Computed values

cubic BiPtSe (P2_13, No. 198) / r²SCAN / ΔE_hull: 0.0 meV/atom / atomisation energy per atom: 3.89 eV per atom / total density of states (TDOS) at EF: 0.47 per eV per atom / bare electronic specific heat coefficient γ: 3.36 mJ/(mol K²) / theoretical density: 11.66 g/cm3 / formation energy with SOC: -0.318 eV per atom
orthorhombic Ba3Cu9Zn2 (Immm, No. 71) / r²SCAN / ΔE_hull: 47 meV/atom / atomisation energy per atom: 3.19 eV per atom / total density of states (TDOS) at EF: 0.37 per eV per atom / bare electronic specific heat coefficient γ: 12.3 mJ/(mol K²) / theoretical density: 6.69 g/cm3
rhombohedral RhCu6 (R-3m, No. 166) / r²SCAN / ΔE_hull: 38 meV/atom / atomisation energy per atom: 4.08 eV per atom / total density of states (TDOS) at EF: 0.31 per eV per atom / bare electronic specific heat coefficient γ: 5.18 mJ/(mol K²) / theoretical density: 9.67 g/cm3
La3Ge3Cl2 (C2/m) / r²SCAN+rVV10 / ΔE_hull: 0.0 meV/atom / atomisation energy per atom: 5.06 eV per atom / total density of states (TDOS) at EF: 0.27 per eV per atom / bare electronic specific heat coefficient γ: 5.12 mJ/(mol K²) / theoretical density: 5.66 g/cm3